Q: What does r²SCAN + spin-orbit coupling give for holes in PdSb$_{2}$S$_{4}$ in P2$_{1}$/c (remark: The undoped crystal's own electrons and holes change the coefficient by 10 μV/K or more up to 10¹⁹ per cm³ at 900 K, and the second set's often at heavier doping and lower temperature too. Those values hang on the gap, and on giving electrons and holes the same relaxation time. r2SCAN usually makes a gap too narrow. HSE06 gives these bands a gap of 1.40 eV)?
A: The Seebeck coefficient at 300 K and a carrier concentration of 1e+18 cm⁻³ is 439 μV K⁻¹, the Seebeck coefficient at 300 K and a carrier concentration of 1e+19 cm⁻³ is 246 μV K⁻¹, the Seebeck coefficient at 300 K and a carrier concentration of 1e+20 cm⁻³ is 88 μV K⁻¹ and the Seebeck coefficient at 300 K and a carrier concentration of 1e+21 cm⁻³ is 22 μV K⁻¹.

Q: What does r²SCAN+rVV10 give for C$_{18}$H$_{20}$N$_{2}$O$_{14}$S$_{2}$ in P-1?
A: The m$_{h}$* along b is 4.2 m_0.

Task: estimate the MN15 result for LiSr2O6I in R-3.
Answer: calculated bandgap energy 6.5 eV

Q: What does PBEsol give for Sc$_{3}$MgAg$_{2}$ in P4/mmm?
A: The cell volume per atom is 20 Å³ per atom.